Simulation summary

Co2RuAl3 in P4/mmm
functional: AM05+SOC
calculated bandgap energy: 0.00 eV

Cs2Te3 in Cmc21
functional: r2SCAN+rVV10
calculated bandgap energy: 0.78 eV